Calculations on Mg₄Cu₃Ag (P4/mmm) with DFT (r2SCAN) yield a L* of 92, a CIELAB red-green coordinate a* of -4, a yellowness (b*) of -1 and a CIELAB chroma of 4.
With DFT (r2SCAN), we obtain for Ag₃ZnSn (P2₁/m) a L* of 88, a CIELAB red-green coordinate a* of 1, a yellowness (b*) of 6 and a CIELAB chroma of 6.